Computed values

[r2SCAN+rVV10 shifted to the HSE06 gap] Ba₂S₅SnZn in Cmc2₁: refractive index at 589 nm (along a) = 2.63, refractive index at 589 nm (along b) = 2.59, refractive index at 589 nm (along c) = 2.51
[r2SCAN shifted to the HSE06 gap] Ba2Ta6O15(TeO3)2 in C2/m: refractive index at 589 nm (along c) = 2.03, refractive index at 589 nm (perpendicular to the bc plane) = 2.11, refractive index at 589 nm (along b) = 2.13